Calculated properties

[r2SCAN+U+rVV10] Na3Fe2Br8 (C2/m): magnetisation = 0.28 T, spin polarisation at Fermi level = -100 %
[r2SCAN+U] Ca₂Co₃O₈ (P-1, No. 2): magnetisation = 0.081 T